First-principles data

r2SCAN+U run on Sr2CoTaO6 [Fm-3m], at 300 K finished: frequency below which heat is carried in 100 nm grains (50%) = 140 cm-1, frequency below which heat is carried in 100 nm grains (90%) = 371 cm-1
r2SCAN+U run on MgFeP4O12 [C2/c], temperature: 600 K finished: frequency below which heat is carried in 100 nm grains (90%) = 515 cm-1
r²SCAN run on BaMg2FeH8 [P-3m1], temperature: 300 K finished: frequency below which heat is carried in 100 nm grains (50%) = 87 cm-1, frequency below which heat is carried in 100 nm grains (90%) = 252 cm-1
r²SCAN run on Mg2AlO2(BO3) [Pbam], temperature: 600 K finished: frequency below which heat is carried in 100 nm grains (50%) = 174 cm-1, frequency below which heat is carried in 100 nm grains (90%) = 394 cm-1
r2SCAN+U run on La2NiSnO6 [P21/c], temperature: 300 K finished: frequency below which heat is carried in 100 nm grains (50%) = 62 cm-1, frequency below which heat is carried in 100 nm grains (90%) = 217 cm-1
r2SCAN+U run on NiIn2GeO6 [R3], temperature: 300 K finished: frequency below which heat is carried in 100 nm grains (50%) = 86 cm-1, frequency below which heat is carried in 100 nm grains (90%) = 204 cm-1
r²SCAN run on BiRhSe [P213], at 600 K finished: frequency below which heat is carried in 100 nm grains (50%) = 57 cm-1, frequency below which heat is carried in 100 nm grains (90%) = 140 cm-1
r²SCAN run on BaSn3O4 [P-62c], at 600 K finished: frequency below which heat is carried in 100 nm grains (50%) = 44 cm-1, frequency below which heat is carried in 100 nm grains (90%) = 212 cm-1
r2SCAN+U run on Cu2CoO3 [Pmmn], temperature: 600 K finished: frequency below which heat is carried in 100 nm grains (50%) = 103 cm-1, frequency below which heat is carried in 100 nm grains (90%) = 276 cm-1
r2SCAN+U run on CoSn2O5 [Cmcm], temperature: 300 K finished: frequency below which heat is carried in 100 nm grains (50%) = 83 cm-1, frequency below which heat is carried in 100 nm grains (90%) = 292 cm-1
r²SCAN run on CuIn2PS2 [I-4m2], temperature: 300 K finished: frequency below which heat is carried in 100 nm grains (50%) = 51 cm-1, frequency below which heat is carried in 100 nm grains (90%) = 102 cm-1
r²SCAN run on TaMnRuSn [F-43m], temperature: 300 K finished: frequency below which heat is carried in 100 nm grains (50%) = 111 cm-1, frequency below which heat is carried in 100 nm grains (90%) = 209 cm-1
r²SCAN run on ZnMn3Cr8S16 [R3m], at 300 K finished: frequency below which heat is carried in 100 nm grains (50%) = 78 cm-1, frequency below which heat is carried in 100 nm grains (90%) = 189 cm-1
r²SCAN run on Zn3CrN4 [Pmn21], temperature: 600 K finished: frequency below which heat is carried in 100 nm grains (50%) = 79 cm-1, frequency below which heat is carried in 100 nm grains (90%) = 173 cm-1
r²SCAN run on Ca2MgMnSe4 [P2/m], temperature: 300 K finished: frequency below which heat is carried in 100 nm grains (50%) = 82 cm-1, frequency below which heat is carried in 100 nm grains (90%) = 158 cm-1
r²SCAN run on ZnAlAsSe [R3m], temperature: 300 K finished: frequency below which heat is carried in 100 nm grains (50%) = 77 cm-1, frequency below which heat is carried in 100 nm grains (90%) = 157 cm-1
r2SCAN+rVV10 run on K4HgSb2 [R-3m], temperature: 300 K finished: frequency below which heat is carried in 100 nm grains (50%) = 26 cm-1, frequency below which heat is carried in 100 nm grains (90%) = 68 cm-1
r2SCAN+rVV10 run on HfSeS [P3m1], temperature: 300 K finished: frequency below which heat is carried in 100 nm grains (50%) = 72 cm-1, frequency below which heat is carried in 100 nm grains (90%) = 118 cm-1
r²SCAN run on Hf2ZrNi4Bi2Sb2 [I-42m], at 600 K finished: frequency below which heat is carried in 100 nm grains (50%) = 54 cm-1, frequency below which heat is carried in 100 nm grains (90%) = 135 cm-1
r²SCAN run on WFeSi [F-43m], at 300 K finished: frequency below which heat is carried in 100 nm grains (50%) = 122 cm-1, frequency below which heat is carried in 100 nm grains (90%) = 331 cm-1
r²SCAN run on CaCd2P2 [P-3m1], temperature: 300 K finished: frequency below which heat is carried in 100 nm grains (50%) = 56 cm-1, frequency below which heat is carried in 100 nm grains (90%) = 168 cm-1
r²SCAN run on lanthanum oxytelluride [I4/mmm], temperature: 600 K finished: frequency below which heat is carried in 100 nm grains (50%) = 74 cm-1, frequency below which heat is carried in 100 nm grains (90%) = 346 cm-1
r²SCAN run on BaIn2O4 [P21/m], temperature: 300 K finished: frequency below which heat is carried in 100 nm grains (50%) = 77 cm-1, frequency below which heat is carried in 100 nm grains (90%) = 210 cm-1
r²SCAN run on Sr6GaN5 [P63/mcm], temperature: 600 K finished: frequency below which heat is carried in 100 nm grains (50%) = 58 cm-1, frequency below which heat is carried in 100 nm grains (90%) = 145 cm-1
r²SCAN run on GaAsO4 [C2221], at 300 K finished: frequency below which heat is carried in 100 nm grains (50%) = 60 cm-1
r²SCAN run on RbLiZn2O3 [P42/mnm], at 300 K finished: frequency below which heat is carried in 100 nm grains (50%) = 70 cm-1, frequency below which heat is carried in 100 nm grains (90%) = 164 cm-1
r²SCAN run on Sr2BiAlS5 [Cmc21], temperature: 300 K finished: frequency below which heat is carried in 100 nm grains (50%) = 50 cm-1, frequency below which heat is carried in 100 nm grains (90%) = 285 cm-1
r²SCAN run on CaCuGeO4·H2O [P21/c], temperature: 600 K finished: frequency below which heat is carried in 100 nm grains (50%) = 71 cm-1, frequency below which heat is carried in 100 nm grains (90%) = 183 cm-1
r²SCAN run on Cs2NaErF6 double perovskite, temperature: 300 K finished: frequency below which heat is carried in 100 nm grains (50%) = 40 cm-1, frequency below which heat is carried in 100 nm grains (90%) = 115 cm-1
r²SCAN run on Zr5Si4 [P41212], at 300 K finished: frequency below which heat is carried in 100 nm grains (50%) = 78 cm-1, frequency below which heat is carried in 100 nm grains (90%) = 115 cm-1
r2SCAN+rVV10 run on silicon diselenide [I-42d], temperature: 600 K finished: frequency below which heat is carried in 100 nm grains (50%) = 57 cm-1, frequency below which heat is carried in 100 nm grains (90%) = 163 cm-1
r²SCAN run on BaGe7P12 [R-3], temperature: 300 K finished: frequency below which heat is carried in 100 nm grains (50%) = 68 cm-1, frequency below which heat is carried in 100 nm grains (90%) = 154 cm-1